{"formula": "Ru2Mn", "sg": "Cmcm, no. 63", "case": "99Ru Mössbauer spectroscopy", "xc": "DFT-r2SCAN", "mean isomer shift δ with respect to metallic ruthenium [mm/s]": 0.01}